Simulation summary

## Al3PdHf3 (Cmcm, no. 63)
DFT-r2SCAN results
first-neighbor distance r(Pd–Al): 2.43 Å
NN Al–Al separation: 2.54 Å
first-neighbor distance r(Hf–Al): 2.82 Å

## Pt5TiSc4 (P4/mmm, no. 123)
DFT-r2SCAN results
first-neighbor distance r(Ti–Pt): 2.72 Å
first-neighbor distance r(Sc–Pt): 2.83 Å

## Cu2CoRu (P4/mmm, no. 123), (110) slab, film 8.8 angstroms in thickness
DFT-HSE06 results
computed band gap: 0.00 eV

## amorphous Ge6Sb6Sn11Te77
r2SCAN with HSE06's shift results
remark: a learned potential made the glass; this method failed a lab check: Tauc gap, between like materials
computed Tauc gap energy ET: 0.238 eV